Simulation summary

Q: What does r2SCAN + spin-orbit coupling give for RuAsP (Pmn21, no. 31) (remark: The undoped crystal's own electrons and holes change the coefficient by 10 μV/K or more up to 10¹⁹ per cm³ at 600 K and up to 10²⁰ at 900 K, and the second set's often at heavier doping and lower temperature too. Those values hang on the gap, and on giving electrons and holes the same relaxation time. r2SCAN usually makes a gap too narrow. HSE06 gives these bands a gap of 0.95 eV)?
A: The a-axis Seebeck coefficient α_a (undoped, T = 300 K) is -343 μV K⁻¹, the a-axis Seebeck coefficient α_a (undoped, T = 600 K) is -174 μV K⁻¹, the a-axis Seebeck coefficient α_a (undoped, T = 900 K) is -137 μV K⁻¹, the thermoelectric power of the undoped crystal parallel to the b axis at room temperature is 444 μV K⁻¹, the thermoelectric power of the undoped crystal parallel to the b axis at 600 K is 286 μV K⁻¹ and the thermoelectric power of the undoped crystal parallel to the b axis at 900 K is 225 μV K⁻¹.

Q: What does HSE06 + spin-orbit coupling give for HfZrTiNi3PdAs4 (Pm)?
A: The intrinsic thermopower at room temperature is -5 μV K⁻¹, the intrinsic thermopower at 600 K is -9 μV K⁻¹ and the intrinsic thermopower at 900 K is -13 μV K⁻¹.

Task: estimate the r2SCAN + spin-orbit coupling result for Ca3Ge2As4 (P21/c) (remark: The undoped crystal's own electrons and holes change the coefficient by 10 μV/K or more up to 10¹⁸ per cm³ at 900 K, and the second set's often at heavier doping and lower temperature too. Those values hang on the gap, and on giving electrons and holes the same relaxation time. r2SCAN usually makes a gap too narrow. In the DFT code and without spin-orbit coupling, HSE06 gives these bands a gap of 1.22 eV).
Answer: intrinsic thermopower at 600 K -102 μV K⁻¹ and intrinsic thermopower at 900 K -140 μV K⁻¹

Q: What does r2SCAN + spin-orbit coupling give for Ba2S3 (I41md, no. 109)?
A: The intrinsic thermopower at 900 K is -472 μV K⁻¹.

Task: estimate the r2SCAN + spin-orbit coupling result for Ta2Rh2GaSb (I-42d, no. 122) (remark: The undoped crystal's own electrons and holes change the coefficient by 10 μV/K or more up to 10¹⁹ per cm³ at 900 K, and the second set's often at heavier doping and lower temperature too. Those values, of which some even have their sign reversed, hang on the gap, and on giving electrons and holes the same relaxation time. HSE06 gives these bands a gap of 1.27 eV).
Answer: intrinsic thermopower at 600 K -458 μV K⁻¹ and intrinsic thermopower at 900 K -380 μV K⁻¹

Task: estimate the r2SCAN + spin-orbit coupling result for Ba6Ge2NF (P21/c, no. 14) (remark: The undoped crystal's own electrons and holes change the coefficient by 10 μV/K or more up to 10¹⁸ per cm³ at 600 K and up to 10¹⁹ at 900 K, and the second set's often at heavier doping and lower temperature too. Those values hang on the gap, and on giving electrons and holes the same relaxation time. r2SCAN usually makes a gap too narrow. HSE06 gives these bands a gap of 0.78 eV).
Answer: intrinsic S(300 K) along the σ_max axis -353 μV K⁻¹, intrinsic S(600 K) along the σ_max axis -152 μV K⁻¹, intrinsic S(900 K) along the σ_max axis -72 μV K⁻¹, intrinsic S at room temperature along the principal axis with the second-largest σ -331 μV K⁻¹, intrinsic S at T = 600 K along the principal axis with the second-largest σ -157 μV K⁻¹ and intrinsic S at T = 900 K along the principal axis with the second-largest σ -118 μV K⁻¹

Q: What does r2SCAN + spin-orbit coupling give for BaAu2GeSeS3 (P1, no. 1) (remark: The undoped crystal's own electrons and holes change the coefficient by 10 μV/K or more up to 10¹⁸ per cm³ at 900 K, and the second set's often at heavier doping and lower temperature too. Those values hang on the gap, and on giving electrons and holes the same relaxation time. r2SCAN usually makes a gap too narrow. HSE06 gives these bands a gap of 1.44 eV)?
A: The intrinsic S(600 K) along the σ_max axis is 102 μV K⁻¹, the intrinsic S(900 K) along the σ_max axis is 100 μV K⁻¹, the intrinsic S at T = 600 K along the principal axis with the second-largest σ is -111 μV K⁻¹, the intrinsic S at T = 900 K along the principal axis with the second-largest σ is -85 μV K⁻¹, the intrinsic thermopower along the third most conductive direction at 600 K is -653 μV K⁻¹ and the intrinsic thermopower along the third most conductive direction at 900 K is -442 μV K⁻¹.

Q: What does r2SCAN + spin-orbit coupling give for cinnabar-type HgSe (P3221) (remark: The undoped crystal's own electrons and holes change the coefficient by 10 μV/K or more up to 10¹⁸ per cm³ at 900 K, and the second set's often at heavier doping and lower temperature too. Those values hang on the gap, and on giving electrons and holes the same relaxation time. r2SCAN usually makes a gap too narrow. HSE06 gives these bands a gap of 1.40 eV)?
A: The intrinsic thermopower at 600 K is -475 μV K⁻¹ and the intrinsic thermopower at 900 K is -342 μV K⁻¹.

Task: estimate the r2SCAN + spin-orbit coupling result for orthorhombic GeS (Pnma).
Answer: a-axis Seebeck coefficient α_a (undoped, T = 600 K) -650 μV K⁻¹, a-axis Seebeck coefficient α_a (undoped, T = 900 K) -438 μV K⁻¹, thermoelectric power of the undoped crystal parallel to the b axis at 600 K -406 μV K⁻¹, thermoelectric power of the undoped crystal parallel to the b axis at 900 K -183 μV K⁻¹, intrinsic S_cc(600 K) -558 μV K⁻¹ and intrinsic S_cc(900 K) -449 μV K⁻¹

Task: estimate the r2SCAN + spin-orbit coupling result for DyMoB4 (Pbam, no. 55) (remark: The undoped crystal's own electrons and holes change the coefficient by 10 μV/K or more up to 10¹⁸ per cm³ at 300 K, up to 10¹⁹ at 600 K and up to 10²⁰ at 900 K, and the second set's often at heavier doping and lower temperature too. Those values, of which some even have their sign reversed, hang on the gap, and on giving electrons and holes the same relaxation time. r2SCAN usually makes a gap too narrow. In the DFT code and without spin-orbit coupling, HSE06 gives these bands a gap of 0.49 eV).
Answer: a-axis Seebeck coefficient α_a (undoped, T = 300 K) -128 μV K⁻¹, a-axis Seebeck coefficient α_a (undoped, T = 600 K) -139 μV K⁻¹, a-axis Seebeck coefficient α_a (undoped, T = 900 K) -138 μV K⁻¹, thermoelectric power of the undoped crystal parallel to the b axis at room temperature -308 μV K⁻¹, thermoelectric power of the undoped crystal parallel to the b axis at 600 K -274 μV K⁻¹ and thermoelectric power of the undoped crystal parallel to the b axis at 900 K -218 μV K⁻¹

Q: What does r2SCAN + spin-orbit coupling give for RhPO4 (Imma, no. 74) (remark: The undoped crystal's own electrons and holes change the coefficient by 10 μV/K or more up to 10¹⁸ per cm³ at 900 K, and the second set's often at heavier doping and lower temperature too. Those values hang on the gap, and on giving electrons and holes the same relaxation time. r2SCAN usually makes a gap too narrow. HSE06 gives these bands a gap of 3.14 eV)?
A: The intrinsic thermopower at 900 K is -675 μV K⁻¹.

Task: estimate the r2SCAN + spin-orbit coupling result for CuHg2GaSe4 (I-42m, no. 121) (remark: The undoped crystal's own electrons and holes change the coefficient by 10 μV/K or more up to 10¹⁹ per cm³ at 300 K, up to 10²⁰ at 600 K and up to 10²⁰ at 900 K, and the second set's often at heavier doping and lower temperature too. Those values, of which some even have their sign reversed, hang on the gap, and on giving electrons and holes the same relaxation time. r2SCAN can close a real gap).
Answer: intrinsic thermopower at room temperature -73 μV K⁻¹, intrinsic thermopower at 600 K -64 μV K⁻¹ and intrinsic thermopower at 900 K -61 μV K⁻¹

Task: estimate the r2SCAN + spin-orbit coupling result for LaY2In3Te6 (C2/m, no. 12) (remark: The undoped crystal's own electrons and holes change the coefficient by 10 μV/K or more up to 10¹⁸ per cm³ at 300 K, up to 10¹⁹ at 600 K and up to 10¹⁹ at 900 K, and the second set's often at heavier doping and lower temperature too. Those values hang on the gap, and on giving electrons and holes the same relaxation time. r2SCAN usually makes a gap too narrow. HSE06 gives these bands a gap of 0.28 eV).
Answer: intrinsic thermopower along the third most conductive direction at room temperature 73 μV K⁻¹, intrinsic thermopower along the third most conductive direction at 600 K 10 μV K⁻¹ and intrinsic thermopower along the third most conductive direction at 900 K 156 μV K⁻¹

Task: estimate the HSE06 + spin-orbit coupling result for ordered In0.5Al0.5As (R3m, no. 160).
Answer: intrinsic thermopower at 900 K -470 μV K⁻¹

Task: estimate the r2SCAN + spin-orbit coupling result for IrSbSe4 (C2/m, no. 12) (remark: The undoped crystal's own electrons and holes change the coefficient by 10 μV/K or more up to 10¹⁸ per cm³ at 600 K and up to 10¹⁹ at 900 K, and the second set's often at heavier doping and lower temperature too. Those values hang on the gap, and on giving electrons and holes the same relaxation time. r2SCAN usually makes a gap too narrow. HSE06 gives these bands a gap of 0.95 eV).
Answer: intrinsic thermopower along the third most conductive direction at room temperature -398 μV K⁻¹, intrinsic thermopower along the third most conductive direction at 600 K -87 μV K⁻¹ and intrinsic thermopower along the third most conductive direction at 900 K 8 μV K⁻¹

Q: What does r2SCAN + spin-orbit coupling give for Nb2Co2InSb (I-42d, no. 122) (remark: The undoped crystal's own electrons and holes change the coefficient by 10 μV/K or more up to 10¹⁹ per cm³ at 900 K, and the second set's often at heavier doping and lower temperature too. Those values hang on the gap, and on giving electrons and holes the same relaxation time. HSE06 gives these bands a gap of 0.89 eV)?
A: The a-axis Seebeck coefficient α_a (undoped, T = 600 K) is 359 μV K⁻¹, the a-axis Seebeck coefficient α_a (undoped, T = 900 K) is 183 μV K⁻¹, the intrinsic S_cc(600 K) is -132 μV K⁻¹ and the intrinsic S_cc(900 K) is -126 μV K⁻¹.

Task: estimate the r2SCAN + spin-orbit coupling result for Hf2Ni2GaSb (I-42d, no. 122) (remark: The undoped crystal's own electrons and holes change the coefficient by 10 μV/K or more up to 10¹⁹ per cm³ at 600 K and up to 10²⁰ at 900 K, and the second set's often at heavier doping and lower temperature too. Those values, of which some even have their sign reversed, hang on the gap, and on giving electrons and holes the same relaxation time. HSE06 gives these bands a gap of 0.50 eV).
Answer: a-axis Seebeck coefficient α_a (undoped, T = 300 K) -317 μV K⁻¹, a-axis Seebeck coefficient α_a (undoped, T = 600 K) -158 μV K⁻¹, a-axis Seebeck coefficient α_a (undoped, T = 900 K) -141 μV K⁻¹, intrinsic S_cc(300 K) -10 μV K⁻¹, intrinsic S_cc(600 K) -126 μV K⁻¹ and intrinsic S_cc(900 K) -142 μV K⁻¹

Task: estimate the r2SCAN + spin-orbit coupling result for YCu2ScTe4 (P2/m, no. 10) (remark: The undoped crystal's own electrons and holes change the coefficient by 10 μV/K or more up to 10¹⁸ per cm³ at 300 K, up to 10¹⁹ at 600 K and up to 10²⁰ at 900 K, and the second set's often at heavier doping and lower temperature too. Those values hang on the gap, and on giving electrons and holes the same relaxation time. r2SCAN usually makes a gap too narrow. HSE06 gives these bands a gap of 0.49 eV).
Answer: intrinsic thermopower along the third most conductive direction at room temperature 89 μV K⁻¹, intrinsic thermopower along the third most conductive direction at 600 K 101 μV K⁻¹ and intrinsic thermopower along the third most conductive direction at 900 K 77 μV K⁻¹

Task: estimate the r2SCAN + spin-orbit coupling result for YPt2B (P6222, no. 180) (remark: The undoped crystal's own electrons and holes change the coefficient by 10 μV/K or more up to 10²¹ per cm³ at 300 K, up to 10²¹ at 600 K and up to 10²¹ at 900 K, and the second set's often at heavier doping and lower temperature too. Those values, of which some even have their sign reversed, hang on the overlap, and on giving electrons and holes the same relaxation time. r2SCAN can close a real gap. HSE06 gives these bands no gap).
Answer: intrinsic thermopower at room temperature -9 μV K⁻¹, intrinsic thermopower at 600 K -18 μV K⁻¹ and intrinsic thermopower at 900 K -30 μV K⁻¹

Q: What does r2SCAN + spin-orbit coupling give for As2Te2S (P-1, no. 2) (remark: The undoped crystal's own electrons and holes change the coefficient by 10 μV/K or more up to 10¹⁹ per cm³ at 600 K and up to 10²⁰ at 900 K, and the second set's often at heavier doping and lower temperature too. Those values, of which some even have their sign reversed, hang on the gap, and on giving electrons and holes the same relaxation time. r2SCAN usually makes a gap too narrow. HSE06 gives these bands a gap of 0.74 eV)?
A: The intrinsic thermopower at room temperature is -381 μV K⁻¹, the intrinsic thermopower at 600 K is -251 μV K⁻¹ and the intrinsic thermopower at 900 K is -213 μV K⁻¹.

Q: What does r2SCAN + spin-orbit coupling give for ordered Hg0.4Cd0.6Se0.2S0.8 (I-4m2, no. 119) (remark: The undoped crystal's own electrons and holes change the coefficient by 10 μV/K or more up to 10¹⁸ per cm³ at 600 K and up to 10¹⁹ at 900 K, and the second set's often at heavier doping and lower temperature too. Those values, of which some even have their sign reversed, hang on the gap, and on giving electrons and holes the same relaxation time. r2SCAN usually makes a gap too narrow)?
A: The a-axis Seebeck coefficient α_a (undoped, T = 300 K) is -634 μV K⁻¹, the a-axis Seebeck coefficient α_a (undoped, T = 600 K) is -290 μV K⁻¹, the a-axis Seebeck coefficient α_a (undoped, T = 900 K) is -181 μV K⁻¹, the intrinsic S_cc(300 K) is -812 μV K⁻¹, the intrinsic S_cc(600 K) is -419 μV K⁻¹ and the intrinsic S_cc(900 K) is -292 μV K⁻¹.

Q: What does r2SCAN + spin-orbit coupling give for YCuS2 (Pnma, no. 62)?
A: The a-axis Seebeck coefficient α_a (undoped, T = 900 K) is -344 μV K⁻¹, the thermoelectric power of the undoped crystal parallel to the b axis at 900 K is -734 μV K⁻¹ and the intrinsic S_cc(900 K) is 798 μV K⁻¹.

Q: What does HSE06 + spin-orbit coupling give for GeAsP (P21)?
A: The intrinsic S(900 K) along the σ_max axis is -47 μV K⁻¹, the intrinsic S at T = 900 K along the principal axis with the second-largest σ is -302 μV K⁻¹ and the intrinsic thermopower along the third most conductive direction at 900 K is -406 μV K⁻¹.

Task: estimate the r2SCAN + spin-orbit coupling result for HfPdSi (Pnma, no. 62) (remark: The undoped crystal's own electrons and holes change the coefficient by 10 μV/K or more up to 10²⁰ per cm³ at 300 K, up to 10²¹ at 600 K and up to 10²¹ at 900 K, and the second set's often at heavier doping and lower temperature too. Those values, of which some even have their sign reversed, hang on the overlap, and on giving electrons and holes the same relaxation time. HSE06 gives these bands no gap).
Answer: intrinsic thermopower at room temperature -1 μV K⁻¹, intrinsic thermopower at 600 K -4 μV K⁻¹ and intrinsic thermopower at 900 K -13 μV K⁻¹